compound & symmetry & functional & remark & net moment [μB per formula unit] \\
\hline
RBBF (RbBe$_2$(BO$_3$)F$_2$) & R32 & HSE06 & - & 0.00 \\
TiVMo$_2$O$_6$ & R3 & SOGGA & doubtful: the run may have ended in a false, metastable or unconverged electronic or spin state; other calculations of this phase find no net moment & 1.25 \\
Ba$_3$CaCo$_2$O$_8$ & P$\bar{3}$m1 & LDA & not the ground state & 9.87 \\
BaSrCaFeS6 & F-43m & r2SCAN & another spin order may be lower & 3.52 \\